Simulation summary

Within LAK, Na2C2 [Immm] is found to have a calculated least direct gap of 3.83 eV.

kesterite CdCu2GeSe4 [#82] was studied in r2SCAN, where its calculated least direct gap equals 0.16 eV and its calculated band gap with spin-orbit coupling equals 0.11 eV. In experiments on CdCu2GeSe4 (α, stannite type, I-42m), the band gap is 1.2 eV.

Within r2SCAN, AuAg5F8 [#82] is found to have a calculated least direct gap of 0.53 eV and a calculated band gap with spin-orbit coupling of 0.54 eV.

Within r2SCAN, ZrSrF6 [#166] is found to have a calculated least direct gap of 7.09 eV.

Within HSE06, LiSnCO7P [#11] is found to have a calculated least direct gap of 5.50 eV, a calculated band gap with spin-orbit coupling of 5.41 eV and a calculated least direct gap with spin-orbit coupling of 5.50 eV.

Within r2SCAN+rVV10, TiTl3Cl7 [#8] is found to have a calculated least direct gap of 1.79 eV and a calculated band gap with spin-orbit coupling of 1.72 eV.

Within HSE06, AlZn2CuSe4 [#121] is found to have a calculated least direct gap of 2.24 eV and a calculated band gap with spin-orbit coupling of 2.21 eV.

V2ScAgO7 [#5] was studied in GW (G0W0@r2SCAN), where its calculated least direct gap equals 3.89 eV, its quasiparticle weight at valence top equals 0.72, its quasiparticle weight at conduction bottom equals 0.73, its calculated band gap with spin-orbit coupling equals 3.63 eV and its calculated least direct gap with spin-orbit coupling equals 3.82 eV.

SmNdO2Cl2 [#99] was studied in HSE06 (remark: 4f levels left out), where its calculated least direct gap equals 6.12 eV.

Ca4N2S [#63] was studied in GW (G0W0@r2SCAN), where its calculated least direct gap equals 2.22 eV, its quasiparticle weight at valence top equals 0.72 and its quasiparticle weight at conduction bottom equals 0.78.

Within HSE06, Mg5OS4 [#156] is found to have a calculated least direct gap of 2.75 eV.

NdNaBr4 [#2] was studied in HSE06 (remark: 4f levels left out), where its calculated least direct gap equals 4.67 eV.

C12H12N2O2S2 [#2] was studied in HSE06, where its calculated least direct gap equals 4.13 eV and its calculated band gap with spin-orbit coupling equals 4.13 eV.

Within r2SCAN+rVV10, BeHg3Se4 [#121] is found to have a calculated least direct gap of 0.30 eV.

Within HSE06, Al3EuLaO7 [#4] is found to have a calculated least direct gap of 2.11 eV.

ZnNa2Ge2Se6 [#140] was studied in HSE06, where its calculated least direct gap equals 2.38 eV and its calculated band gap with spin-orbit coupling equals 2.21 eV. Measurements on ZnNa2Ge2Se6 (tetragonal) find a band gap of 2.36 eV.

Within HSE06, TiCr2LiO6 [#1] is found to have a calculated least direct gap of 2.07 eV.

ordered Sn0.2Ge0.8Te0.8Se0.2 [#160] was studied in HSE06, where its calculated least direct gap equals 0.87 eV, its calculated band gap with spin-orbit coupling equals 0.65 eV and its calculated least direct gap with spin-orbit coupling equals 0.83 eV.

Within HSE06, ordered Na0.5Li0.5TlF4 [#10] is found to have a calculated least direct gap of 4.26 eV, a calculated band gap with spin-orbit coupling of 4.06 eV and a calculated least direct gap with spin-orbit coupling of 4.20 eV.

Within HSE06, C2H8B2F6LiNO [#63] is found to have a calculated least direct gap of 9.01 eV and a calculated band gap with spin-orbit coupling of 9.01 eV.

Within HSE06, AuCrO4 [P21/m] is found to have a calculated least direct gap of 1.09 eV and a calculated band gap with spin-orbit coupling of 1.08 eV.

TiGaO3 [#29] was studied in r2SCAN+U, where its calculated least direct gap equals 1.79 eV.

Within HSE06, NbLiRb2S4 [#70] is found to have a calculated least direct gap of 3.22 eV and a calculated band gap with spin-orbit coupling of 3.13 eV.

Within HSE06, CuRb2I2Cl2 [#64] is found to have a calculated least direct gap of 1.95 eV and a calculated band gap with spin-orbit coupling of 1.90 eV.